First-principles data

1. barium yttrium oxide (BaY2O4) (#62): DFT-r2SCAN B/G 1.96, longitudinal acoustic velocity 6.02 km s⁻¹, shear sound velocity 3.32 km s⁻¹, average sound velocity 3.70 km s⁻¹, Debye temperature θD 441 K, minimum phonon thermal conductivity 1.1 W/mK
2. SrAuIn intermetallic (#62): DFT-r2SCAN (remark: metallic, and in good metals electrons carry most of the heat) B/G 2.64, longitudinal acoustic velocity 3.14 km s⁻¹, shear sound velocity 1.58 km s⁻¹, average sound velocity 1.77 km s⁻¹, Debye temperature θD 177 K, minimum phonon thermal conductivity 0.40 W/mK
3. pyrochlore thulium titanate: DFT-r2SCAN B/G 1.84, longitudinal acoustic velocity 7.09 km s⁻¹, shear sound velocity 3.98 km s⁻¹, average sound velocity 4.43 km s⁻¹, Debye temperature θD 587 K, minimum phonon thermal conductivity 1.7 W/mK
4. Pr3Ni6Si2 (Im-3m): DFT-r2SCAN (remark: metallic, and in good metals electrons carry most of the heat) B/G 1.94, longitudinal acoustic velocity 4.92 km s⁻¹, shear sound velocity 2.72 km s⁻¹, average sound velocity 3.03 km s⁻¹, Debye temperature θD 356 K, minimum phonon thermal conductivity 0.90 W/mK
5. CrTi3Sb2(PO4)6 (#1): r2SCAN+U B/G 0.98, longitudinal acoustic velocity 5.66 km s⁻¹, shear sound velocity 3.72 km s⁻¹, average sound velocity 4.07 km s⁻¹, Debye temperature θD 515 K, minimum phonon thermal conductivity 1.3 W/mK
6. MnAu3Zn intermetallic (#11): DFT-r2SCAN (remark: metallic, and in good metals electrons carry most of the heat) B/G 4.77, longitudinal acoustic velocity 3.40 km s⁻¹, shear sound velocity 1.38 km s⁻¹, average sound velocity 1.56 km s⁻¹, Debye temperature θD 183 K, minimum phonon thermal conductivity 0.53 W/mK
7. niobium ruthenium phosphide NbRu3P2 (#26): DFT-r2SCAN (remark: metallic, and in good metals electrons carry most of the heat) B/G 2.57, longitudinal acoustic velocity 6.52 km s⁻¹, shear sound velocity 3.30 km s⁻¹, average sound velocity 3.70 km s⁻¹, Debye temperature θD 461 K, minimum phonon thermal conductivity 1.3 W/mK
8. KCaBe2(BO3)2F (P-31c): DFT-r2SCAN B/G 1.99, longitudinal acoustic velocity 8.15 km s⁻¹, shear sound velocity 4.48 km s⁻¹, average sound velocity 4.99 km s⁻¹, Debye temperature θD 673 K, minimum phonon thermal conductivity 2.0 W/mK
9. La5Co4 intermetallic (#12): DFT-r2SCAN (remark: metallic, and in good metals electrons carry most of the heat) B/G 1.88, longitudinal acoustic velocity 2.80 km s⁻¹, shear sound velocity 1.56 km s⁻¹, average sound velocity 1.74 km s⁻¹, Debye temperature θD 176 K, minimum phonon thermal conductivity 0.38 W/mK
10. MgSiB (#160): DFT-r2SCAN (remark: metallic, and in good metals electrons carry most of the heat) B/G 1.45, longitudinal acoustic velocity 8.82 km s⁻¹, shear sound velocity 5.29 km s⁻¹, average sound velocity 5.85 km s⁻¹, Debye temperature θD 723 K, minimum phonon thermal conductivity 1.9 W/mK
11. Ti6GeSb2 (P-62m): DFT-r2SCAN (remark: metallic, and in good metals electrons carry most of the heat) B/G 2.09, longitudinal acoustic velocity 5.79 km s⁻¹, shear sound velocity 3.13 km s⁻¹, average sound velocity 3.49 km s⁻¹, Debye temperature θD 397 K, minimum phonon thermal conductivity 0.98 W/mK
12. calcium tantalum tungsten nitride Ca3Ta3WN8 (#166): DFT-r2SCAN (remark: metallic, and in good metals electrons carry most of the heat) B/G 1.42, longitudinal acoustic velocity 6.65 km s⁻¹, shear sound velocity 4.01 km s⁻¹, average sound velocity 4.44 km s⁻¹, Debye temperature θD 569 K, minimum phonon thermal conductivity 1.5 W/mK
13. CuAl2CrTi2S8 (Cm): DFT-r2SCAN B/G 2.07, longitudinal acoustic velocity 6.75 km s⁻¹, shear sound velocity 3.66 km s⁻¹, average sound velocity 4.08 km s⁻¹, Debye temperature θD 464 K, minimum phonon thermal conductivity 1.1 W/mK
14. Ca8AgIn2 intermetallic (#12): DFT-r2SCAN (remark: metallic, and in good metals electrons carry most of the heat) B/G 1.71, longitudinal acoustic velocity 3.94 km s⁻¹, shear sound velocity 2.26 km s⁻¹, average sound velocity 2.51 km s⁻¹, Debye temperature θD 233 K, minimum phonon thermal conductivity 0.46 W/mK
15. SrMg2FeH8 (P-3m1): DFT-r2SCAN B/G 1.19, longitudinal acoustic velocity 6.44 km s⁻¹, shear sound velocity 4.05 km s⁻¹, average sound velocity 4.46 km s⁻¹, Debye temperature θD 629 K, minimum phonon thermal conductivity 1.8 W/mK
16. In(SeO3)F (#2): DFT-r2SCAN B/G 1.48, longitudinal acoustic velocity 4.25 km s⁻¹, shear sound velocity 2.53 km s⁻¹, average sound velocity 2.80 km s⁻¹, Debye temperature θD 343 K, minimum phonon thermal conductivity 0.88 W/mK
17. Ti4CoPd3 intermetallic (#123): DFT-r2SCAN (remark: metallic, and in good metals electrons carry most of the heat) B/G 2.92, longitudinal acoustic velocity 5.42 km s⁻¹, shear sound velocity 2.63 km s⁻¹, average sound velocity 2.95 km s⁻¹, Debye temperature θD 357 K, minimum phonon thermal conductivity 0.98 W/mK
18. PtCuZnAl intermetallic (#216): DFT-r2SCAN (remark: metallic, and in good metals electrons carry most of the heat) B/G 4.64, longitudinal acoustic velocity 4.50 km s⁻¹, shear sound velocity 1.84 km s⁻¹, average sound velocity 2.08 km s⁻¹, Debye temperature θD 260 K, minimum phonon thermal conductivity 0.80 W/mK
19. Sr2Ca3Ga5Si5 (P-6m2): DFT-r2SCAN (remark: metallic, and in good metals electrons carry most of the heat) B/G 1.34, longitudinal acoustic velocity 5.53 km s⁻¹, shear sound velocity 3.38 km s⁻¹, average sound velocity 3.74 km s⁻¹, Debye temperature θD 394 K, minimum phonon thermal conductivity 0.86 W/mK
20. cubic strontium magnesium tungstate: DFT-r2SCAN B/G 1.56, longitudinal acoustic velocity 6.48 km s⁻¹, shear sound velocity 3.81 km s⁻¹, average sound velocity 4.23 km s⁻¹, Debye temperature θD 544 K, minimum phonon thermal conductivity 1.5 W/mK
21. TaFeCo2 (P4/mmm): DFT-r2SCAN (remark: metallic, and in good metals electrons carry most of the heat) B/G 2.56, longitudinal acoustic velocity 5.44 km s⁻¹, shear sound velocity 2.76 km s⁻¹, average sound velocity 3.09 km s⁻¹, Debye temperature θD 400 K, minimum phonon thermal conductivity 1.2 W/mK
22. cesium hexafluororhenate(IV) (Cs2ReF6) (#164): DFT-r2SCAN B/G 2.11, longitudinal acoustic velocity 2.76 km s⁻¹, shear sound velocity 1.49 km s⁻¹, average sound velocity 1.66 km s⁻¹, Debye temperature θD 185 K, minimum phonon thermal conductivity 0.45 W/mK
23. ordered Ba3.5Ca0.5IrO6 (#155): DFT-r2SCAN B/G 2.25, longitudinal acoustic velocity 4.65 km s⁻¹, shear sound velocity 2.46 km s⁻¹, average sound velocity 2.75 km s⁻¹, Debye temperature θD 319 K, minimum phonon thermal conductivity 0.81 W/mK
24. MnNiCuIn intermetallic (#216): DFT-r2SCAN (remark: metallic, and in good metals electrons carry most of the heat) B/G 2.92, longitudinal acoustic velocity 4.65 km s⁻¹, shear sound velocity 2.26 km s⁻¹, average sound velocity 2.53 km s⁻¹, Debye temperature θD 312 K, minimum phonon thermal conductivity 0.87 W/mK
25. barium calcium indium oxide BaCa2In6O12 (#174): DFT-r2SCAN B/G 2.24, longitudinal acoustic velocity 6.02 km s⁻¹, shear sound velocity 3.18 km s⁻¹, average sound velocity 3.56 km s⁻¹, Debye temperature θD 448 K, minimum phonon thermal conductivity 1.2 W/mK
26. ScTi2AlC (P4/mmm): DFT-r2SCAN (remark: metallic, and in good metals electrons carry most of the heat) B/G 1.29, longitudinal acoustic velocity 8.62 km s⁻¹, shear sound velocity 5.32 km s⁻¹, average sound velocity 5.87 km s⁻¹, Debye temperature θD 699 K, minimum phonon thermal conductivity 1.7 W/mK
27. Y2RhSn2 (C2/m): DFT-r2SCAN (remark: metallic, and in good metals electrons carry most of the heat) B/G 2.08, longitudinal acoustic velocity 4.47 km s⁻¹, shear sound velocity 2.42 km s⁻¹, average sound velocity 2.70 km s⁻¹, Debye temperature θD 279 K, minimum phonon thermal conductivity 0.62 W/mK
28. yttrium nickel sulfide Y2NiS (#63): DFT-r2SCAN (remark: metallic, and in good metals electrons carry most of the heat) B/G 1.96, longitudinal acoustic velocity 5.24 km s⁻¹, shear sound velocity 2.89 km s⁻¹, average sound velocity 3.22 km s⁻¹, Debye temperature θD 348 K, minimum phonon thermal conductivity 0.81 W/mK
29. tantalum nickel boride TaNiB2 (#62): DFT-r2SCAN (remark: metallic, and in good metals electrons carry most of the heat) B/G 1.53, longitudinal acoustic velocity 7.02 km s⁻¹, shear sound velocity 4.15 km s⁻¹, average sound velocity 4.60 km s⁻¹, Debye temperature θD 647 K, minimum phonon thermal conductivity 1.9 W/mK
30. cesium sodium aluminum fluoride Cs2NaAl3F12 (#166): DFT-r2SCAN B/G 2.02, longitudinal acoustic velocity 4.88 km s⁻¹, shear sound velocity 2.67 km s⁻¹, average sound velocity 2.97 km s⁻¹, Debye temperature θD 364 K, minimum phonon thermal conductivity 0.96 W/mK
31. SrAu4Al2 intermetallic (#139): DFT-r2SCAN (remark: metallic, and in good metals electrons carry most of the heat) B/G 3.72, longitudinal acoustic velocity 3.52 km s⁻¹, shear sound velocity 1.57 km s⁻¹, average sound velocity 1.77 km s⁻¹, Debye temperature θD 197 K, minimum phonon thermal conductivity 0.52 W/mK
32. Ti2Ag3 intermetallic (#129): DFT-r2SCAN (remark: metallic, and in good metals electrons carry most of the heat) B/G 2.75, longitudinal acoustic velocity 4.72 km s⁻¹, shear sound velocity 2.34 km s⁻¹, average sound velocity 2.62 km s⁻¹, Debye temperature θD 304 K, minimum phonon thermal conductivity 0.79 W/mK